First-principles data

We ran DFT (r2SCAN) on Np2NCl3 (C2/m, no. 12) and found that its cell volume is 595.7 Å³ and its number of atoms in the cell is 24.